Simulation summary

the RPA on formation and cohesion (on r2SCAN's orbitals) gives hexagonal Li2O2 a cohesive energy by the RPA of 3.55 eV per atom and a formation energy by the RPA of -1.604 eV per atom. When Li2O2 (P63/mmc) is measured, the formation enthalpy is -636 kJ/mol (298 K).
AM05 gives tetragonal W-Co-Al compound WCo3Al2 in #123 (-0.75% biaxial strain in the (001) plane) a density of states within about 0.2 eV of the Fermi level of 0.470 states/eV per atom, an energy relative to the unstrained cell of 1.645 meV/atom and a mean in-plane stress, positive in tension of -3.012 GPa.
r²SCAN gives tetragonal ScSiGeTaO8 in #119 a hole mass (harmonic mean over directions) of 3.232 m_e.
r²SCAN predicts that La3Co in Cmcm has a site moments (Co) of -0.08 μB.
r²SCAN gives TiTcRuSb in F-43m a formation energy of -0.55 eV/atom.
r²SCAN predicts that the (001) surface of monoclinic Tb3Si2S8I in #15 (top layer Si, then S, from the bulk band edges) (remark: 4f levels left out) has a surface ionization energy of 6.79 eV.
r2SCAN with HSE06 band edges gives a vacant O site (Va_O) in orthorhombic ZnSe2O5 in #60 (site 8d at 0.2 0.21 0.16) (remark: further charges may be stable) a transition level above valence band (+2/+1) of 1.43 eV, a transition level below conduction band (+2/+1) of 2.97 eV, a transition level above valence band (+1/0) of 1.73 eV and a transition level below conduction band (+1/0) of 2.67 eV.
r2SCANh gives EuIn2As2 in P63/mmc a Debye temperature of 248 K.
GGA-PBEsol gives a Zr substitutional on Sc (Zr_Sc) in trigonal Sc3RhGa3Si2 (scandium rhodium gallium silicide) in #157 (1 in 9) a substitution energy of 0.25 eV.
a calculation of effective masses (r2SCAN on HSE06's structure, without spin-orbit coupling) predicts that orthorhombic Mg2InAsN4 in #31 has a density-of-states mass of the electrons of 0.22 mₑ, a density-of-states mass of the holes of 3.56 mₑ, a mean hole mass of 2.06 mₑ, an electrons' least distance to the next band, among the states near their edge of 1.87 eV, an electron mass in the lightest direction of 0.19 mₑ and an electron mass in the heaviest direction of 0.25 mₑ.
r²SCAN gives cubic Ba2CmTiO6 in #225 a formation energy with spin-orbit coupling of -3.211 eV/atom and a states at Fermi level with spin-orbit coupling of 0.39 per eV per atom.
PBEsol+U gives hexagonal AgCuGa2O4 (silver copper gallium oxide) in #187 (at 3 GPa) a lowest optical phonon at the zone centre (negative if imaginary) of 36.75 cm⁻¹.
MACE-MPA-0 (machine-learned potential) predicts that rhombohedral LaCuSO in #160 has an energy of mixing from LaCuO2 and LaCuS2 in the R-3m structure of 55.89 meV/atom.
r²SCAN predicts that orthorhombic Y-Pd compound YPd4 in #74 has a states at the Fermi level per eV per atom of its element (Y 4d) of 0.27 and a states at the Fermi level per eV per atom of its element (Pd 4d) of 0.45.
r²SCAN gives the (100) surface of cubic Ti-Bi compound Ti3Bi in #223 (top layer a half layer of Ti, then Ti2Bi) a work function of 3.48 eV.
r2SCAN+rVV10 gives TiAl3 (101) (I4/mmm) covered by Ti3Al (10-10) (P63/mmc) a work of separation of 3.89 J/m², a shortest distance across of 2.56 Å and a contact potential of -0.90 eV.